Compound, Symmetry, Functional, Energy above hull [meV/atom], Cohesive energy [eV/atom], Density [g/cm³]
CuMg₁₄AlO₁₆, No. 123, r²SCAN, 71, 5.22, 3.83